Computed values

When positive charge carriers (holes) in Ta₂O₅ (space group C2/m) is calculated with r2SCAN + SOC, the maximum power factor divided by relaxation time at 300 K is 12 ×10¹⁰ W/(m K² s), the maximum power factor divided by relaxation time at 600 K is 31 ×10¹⁰ W/(m K² s) and the maximum power factor divided by relaxation time at 900 K is 47 ×10¹⁰ W/(m K² s).

When SrMgCoF₆ (space group P-31c) (300 K) is calculated with r2SCAN+U, the κ_lat is 4.0 W m-1 K-1, the κ_L (isotopically pure) is 4.0 W m-1 K-1, the lattice thermal conductivity κ_L for 100 nm grains is 3.1 W m-1 K-1, the thermal diffusivity α (lattice only) is 1.6 mm²/s, the ρc_v is 2.54 MJ/(m³ K) and the heat-capacity-weighted anharmonic linewidth-to-frequency ratio in percent is 2.8.

When IrSnAs (space group P2₁/c) is calculated with r²SCAN, the Fermi-level density of states g(E_F) in the presence of SOC is 0.41 per eV per atom.

We ran r2SCAN+rVV10 on Rb4SnGeSe6 (space group P1) and found that its shortest Ge–Se distance is 2.30 Å, its shortest Sn–Se distance is 2.47 Å and its shortest Rb–Se distance is 3.35 Å.